Computed values

With r2SCAN meta-GGA, we obtain for the (100) surface of Ti3SiN4 (Pm-3m) (outermost layer TiSiN2, subsurface Ti2N2 and, on the other side, outermost layer Ti2N2, subsurface TiSiN2) a mean direction-averaged surface stress (tensile positive) of 6.4 N/m.